First-principles data

Calculations on AlZr3N2 (P6_3/mmc) with r²SCAN yield a volume of the conventional unit cell of 178.7 Å³ and a number of formula units Z of 2.

Calculations on PrNiSb (P6_3/mmc) with r²SCAN yield a volume of the conventional unit cell of 138.7 Å³ and a number of atoms in the cell of 6.

Calculations on ZrMoPd6 (Pmm2) with EAM (force field) yield a volume of the conventional unit cell (Z = 1) of 130.1 Å³.

With r²SCAN, we obtain for BaHg4 (I4/mmm) a volume of the conventional unit cell of 287.4 Å³, a number of atoms in the cell of 10 and a volume per atom of 28.74 Å³.

Calculations on GeSi5 (P-6m2) with MACE-MPA-0 (machine-learned potential) yield a volume of the conventional unit cell (12 atoms) of 251.8 Å³.

Calculations on CdZnSSe (P3m1) with optB86b-vdW yield a volume of the conventional unit cell of 290.7 Å³, a number of formula units Z of 3 and a volume per atom of 24.22 Å³.

Calculations on Hf2Mn3Fe (R-3m) with HSEsol (remark: doubtful) yield a volume of the conventional unit cell (hexagonal axes) of 300.1 Å³ and a number of atoms in the cell of 18.

With r²SCAN+D3(BJ)-ATM, we obtain for 2H-VSe2 a volume of the conventional unit cell (Z = 2) of 123.4 Å³.

With rev-vdW-DF2, we obtain for Ge2SSe (P21/m) a volume of the conventional unit cell of 177.3 Å³ and a number of atoms in the cell of 8.

With PBEsol, we obtain for Fe5Ge (C2/m) a volume of the conventional unit cell (12 atoms) of 133.5 Å³.

Calculations on Li7BiO6 (R3) with r²SCAN yield a volume of the conventional unit cell (hexagonal axes) of 410.3 Å³ and a number of formula units Z of 3.

With r²SCAN+U, we obtain for La8Ni3CoO16 (C2/m) a volume of the conventional unit cell of 769.4 Å³, a number of formula units Z of 2 and a volume per atom of 13.74 Å³.

With rev-vdW-DF2, we obtain for CoBN2 (P-6m2) a volume of the conventional unit cell of 43.10 Å³, a number of formula units Z of 1 and a volume per atom of 10.78 Å³.

With r²SCAN+rVV10, we obtain for AgNO3 (I-4) a volume of the conventional unit cell of 496.0 Å³, a number of atoms in the cell of 40 and a volume per atom of 12.40 Å³.

Calculations on Ru2CuAl3 (Cmmm) with r²SCAN yield a volume of the conventional unit cell of 157.4 Å³, a number of atoms in the cell of 12 and a volume per atom of 13.11 Å³.

Calculations on Y4CPS2 (P2/m) with r²SCAN yield a volume of the conventional unit cell of 164.9 Å³, a number of formula units Z of 1 and a volume per atom of 20.61 Å³.